{"compound": "Al₂Au₃Mg₃", "space_group": "P6₃/mcm, #193", "method": "r²SCAN", "absorption of a small sphere in water (400 to 700 nm) [μm²/μm³]": 12, "absorption of a small sphere in water (700 to 1350 nm) [μm²/μm³]": 2.6}
{"compound": "Ge₂RhV₅", "space_group": "P-4m2, #115", "method": "r²SCAN", "absorption of a small sphere in water (400 to 700 nm) [μm²/μm³]": 12, "absorption of a small sphere in water (700 to 1350 nm) [μm²/μm³]": 2.9}
{"compound": "AgCdMgY", "space_group": "F-43m, #216", "method": "r²SCAN", "absorption of a small sphere in water (400 to 700 nm) [μm²/μm³]": 21, "absorption of a small sphere in water (700 to 1350 nm) [μm²/μm³]": 6.2}
{"compound": "HfPRu", "space_group": "P-62m, #189", "method": "r²SCAN", "absorption of a small sphere in water (400 to 700 nm) [μm²/μm³]": 10, "absorption of a small sphere in water (700 to 1350 nm) [μm²/μm³]": 4.6}
{"compound": "CoNiSnZn", "space_group": "F-43m, #216", "method": "r²SCAN", "absorption of a small sphere in water (400 to 700 nm) [μm²/μm³]": 17, "absorption of a small sphere in water (700 to 1350 nm) [μm²/μm³]": 9.4}
{"compound": "Ni₃Si₄Zr₂", "space_group": "Cmce, #64", "method": "r²SCAN", "absorption of a small sphere in water (400 to 700 nm) [μm²/μm³]": 13, "absorption of a small sphere in water (700 to 1350 nm) [μm²/μm³]": 5.0}
{"compound": "Cu₇Y₂", "space_group": "R-3m, #166", "method": "r²SCAN", "absorption of a small sphere in water (400 to 700 nm) [μm²/μm³]": 26, "absorption of a small sphere in water (700 to 1350 nm) [μm²/μm³]": 4.1}
{"compound": "Cu₄RhZn₅", "space_group": "P4/mmm, #123", "method": "r²SCAN", "absorption of a small sphere in water (400 to 700 nm) [μm²/μm³]": 26, "absorption of a small sphere in water (700 to 1350 nm) [μm²/μm³]": 2.3}
{"compound": "Co₄CrNi", "space_group": "P4/mmm, #123", "method": "r²SCAN", "absorption of a small sphere in water (400 to 700 nm) [μm²/μm³]": 11, "absorption of a small sphere in water (700 to 1350 nm) [μm²/μm³]": 3.2}
{"compound": "CaZnIn3", "space_group": "I4mm", "method": "r²SCAN", "absorption of a small sphere in water (400 to 700 nm) [μm²/μm³]": 9.2, "absorption of a small sphere in water (700 to 1350 nm) [μm²/μm³]": 4.1}
{"compound": "As₂Pd₅Y", "space_group": "Immm, #71", "method": "r²SCAN", "absorption of a small sphere in water (400 to 700 nm) [μm²/μm³]": 20, "absorption of a small sphere in water (700 to 1350 nm) [μm²/μm³]": 6.1}
{"compound": "TiRh2Pt5", "space_group": "Pbam", "method": "r²SCAN", "absorption of a small sphere in water (400 to 700 nm) [μm²/μm³]": 8.2, "absorption of a small sphere in water (700 to 1350 nm) [μm²/μm³]": 2.4}
{"compound": "Al₃Cu₂PdSc₃", "space_group": "P-62m, #189", "method": "r²SCAN", "absorption of a small sphere in water (400 to 700 nm) [μm²/μm³]": 19, "absorption of a small sphere in water (700 to 1350 nm) [μm²/μm³]": 5.3}
{"compound": "AlCaRhSi₂", "space_group": "I-4m2, #119", "method": "r²SCAN", "absorption of a small sphere in water (400 to 700 nm) [μm²/μm³]": 15, "absorption of a small sphere in water (700 to 1350 nm) [μm²/μm³]": 6.8}
{"compound": "BaPdZnSb2", "space_group": "P4/nmm", "method": "r2SCAN+rVV10", "absorption of a small sphere in water (400 to 700 nm) [μm²/μm³]": 15, "absorption of a small sphere in water (700 to 1350 nm) [μm²/μm³]": 7.3}
{"compound": "AlCu₆Ge", "space_group": "Pmm2, #25", "method": "r²SCAN", "absorption of a small sphere in water (400 to 700 nm) [μm²/μm³]": 21, "absorption of a small sphere in water (700 to 1350 nm) [μm²/μm³]": 2.3}
{"compound": "Cu₇LaNi₅", "space_group": "Imm2, #44", "method": "r²SCAN", "absorption of a small sphere in water (400 to 700 nm) [μm²/μm³]": 16, "absorption of a small sphere in water (700 to 1350 nm) [μm²/μm³]": 5.1}
{"compound": "CoGa₈Sc₂", "space_group": "P4/mmm, #123", "method": "r²SCAN", "absorption of a small sphere in water (400 to 700 nm) [μm²/μm³]": 10, "absorption of a small sphere in water (700 to 1350 nm) [μm²/μm³]": 4.1}
{"compound": "AlSeSn", "space_group": "R-3m, #166", "method": "r2SCAN+rVV10", "absorption of a small sphere in water (400 to 700 nm) [μm²/μm³]": 4.4, "absorption of a small sphere in water (700 to 1350 nm) [μm²/μm³]": 3.8}
{"compound": "CCo₂MgMn", "space_group": "P4/mmm, #123", "method": "r²SCAN", "absorption of a small sphere in water (400 to 700 nm) [μm²/μm³]": 16, "absorption of a small sphere in water (700 to 1350 nm) [μm²/μm³]": 6.1}
{"compound": "In₅Ni₂Y₄", "space_group": "P2/m, #10", "method": "r²SCAN", "absorption of a small sphere in water (400 to 700 nm) [μm²/μm³]": 19, "absorption of a small sphere in water (700 to 1350 nm) [μm²/μm³]": 5.4}
{"compound": "Ca4PdPt3", "space_group": "P4/mmm", "method": "r²SCAN", "absorption of a small sphere in water (400 to 700 nm) [μm²/μm³]": 31, "absorption of a small sphere in water (700 to 1350 nm) [μm²/μm³]": 3.2}
{"compound": "B33 HfNi", "space_group": "Cmcm", "method": "r²SCAN", "absorption of a small sphere in water (400 to 700 nm) [μm²/μm³]": 16, "absorption of a small sphere in water (700 to 1350 nm) [μm²/μm³]": 5.0}
{"compound": "AuN₂Sr₄", "space_group": "Cmcm, #63", "method": "r2SCAN+rVV10", "absorption of a small sphere in water (400 to 700 nm) [μm²/μm³]": 23, "absorption of a small sphere in water (700 to 1350 nm) [μm²/μm³]": 7.6}
{"compound": "Ir₂La₃Mg₃Pd", "space_group": "P-62m, #189", "method": "r²SCAN", "absorption of a small sphere in water (400 to 700 nm) [μm²/μm³]": 17, "absorption of a small sphere in water (700 to 1350 nm) [μm²/μm³]": 5.3}
{"compound": "CuGe₄Hf₂", "space_group": "Cmcm, #63", "method": "r²SCAN", "absorption of a small sphere in water (400 to 700 nm) [μm²/μm³]": 12, "absorption of a small sphere in water (700 to 1350 nm) [μm²/μm³]": 4.0}
{"compound": "YAuGa3", "space_group": "I4mm", "method": "r²SCAN", "absorption of a small sphere in water (400 to 700 nm) [μm²/μm³]": 11, "absorption of a small sphere in water (700 to 1350 nm) [μm²/μm³]": 3.4}
{"compound": "IrNi₄Zr", "space_group": "F-43m, #216", "method": "r²SCAN", "absorption of a small sphere in water (400 to 700 nm) [μm²/μm³]": 13, "absorption of a small sphere in water (700 to 1350 nm) [μm²/μm³]": 3.9}
{"compound": "Ir₄Sc₃Si₄", "space_group": "Immm, #71", "method": "r²SCAN", "absorption of a small sphere in water (400 to 700 nm) [μm²/μm³]": 13, "absorption of a small sphere in water (700 to 1350 nm) [μm²/μm³]": 5.6}
{"compound": "Ba3Ir2Ga3", "space_group": "Cmcm", "method": "r²SCAN", "absorption of a small sphere in water (400 to 700 nm) [μm²/μm³]": 20, "absorption of a small sphere in water (700 to 1350 nm) [μm²/μm³]": 6.6}
{"compound": "BiGaPd₆", "space_group": "P4/mmm, #123", "method": "r²SCAN", "absorption of a small sphere in water (400 to 700 nm) [μm²/μm³]": 11, "absorption of a small sphere in water (700 to 1350 nm) [μm²/μm³]": 2.6}
{"compound": "W4Cr", "space_group": "I4/m", "method": "r²SCAN", "absorption of a small sphere in water (400 to 700 nm) [μm²/μm³]": 9.9, "absorption of a small sphere in water (700 to 1350 nm) [μm²/μm³]": 4.6}